{"formula": "DyZnAsO", "sg": "P4/nmm, no. 129", "case": "H_i", "xc": "r²SCAN, against HSE06's band edges", "remark": "4f levels left out", "defect donor level below the conduction band edge [eV]": 1.15, "deepest defect level measured from the nearest band edge [eV]": 0.61, "EA − EV [eV]": 0.61, "formation energy of interstitial H⁺ with the Fermi level at the valence band maximum [eV]": 1.45}
{"formula": "CaWO4", "sg": "I41/a", "case": "interstitial H", "xc": "r²SCAN, against HSE06's band edges", "defect donor level below the conduction band edge [eV]": 1.50, "EA − EV [eV]": 4.18, "deepest defect level measured from the nearest band edge [eV]": 1.50, "defect formation energy of the +1 hydrogen interstitial at the valence band edge with respect to gaseous H2 [eV]": -1.84}
{"formula": "sodium boride NaB3", "sg": "P4/mbm, no. 127", "case": "Sn_B", "xc": "a hydrogen-like model (on r²SCAN's band mass)", "remark": "a hydrogen-like estimate", "defect donor level below the conduction band edge [eV]": 0.09, "deepest defect level measured from the nearest band edge [eV]": 0.09}
{"formula": "Ca3SbBO3", "sg": "P63/mmc, no. 194", "case": "Na_i", "xc": "r²SCAN, against HSE06's band edges", "defect donor level below the conduction band edge [eV]": 0.28, "deepest defect level measured from the nearest band edge [eV]": 0.28, "EA − EV [eV]": 2.78}
{"formula": "lanthanum tantalum oxide La3TaO7", "sg": "Pnma, no. 62", "case": "H_i", "xc": "r²SCAN, against HSE06's band edges", "defect donor level below the conduction band edge [eV]": 1.47, "EA − EV [eV]": 3.61, "deepest defect level measured from the nearest band edge [eV]": 1.47, "defect formation energy of the +1 hydrogen interstitial at the valence band edge with respect to gaseous H2 [eV]": -2.04}
{"formula": "ordered Mg0.25Zn0.75S", "sg": "P-43m, no. 215", "case": "Ge_S", "xc": "r²SCAN, against HSE06's band edges", "defect donor level below the conduction band edge [eV]": 2.33, "EA − EV [eV]": 2.07, "deepest defect level measured from the nearest band edge [eV]": 1.50}
{"formula": "BaMgO2", "sg": "P3121", "case": "interstitial Mn", "xc": "r²SCAN, against HSE06's band edges", "defect donor level below the conduction band edge [eV]": 0.69, "deepest defect level measured from the nearest band edge [eV]": 1.68}
{"formula": "Be2SiC2", "sg": "P42/nmc", "case": "interstitial H", "xc": "a hydrogen-like model (on r²SCAN+rVV10's band mass)", "remark": "a hydrogen-like estimate", "defect donor level below the conduction band edge [eV]": 0.02, "deepest defect level measured from the nearest band edge [eV]": 0.02}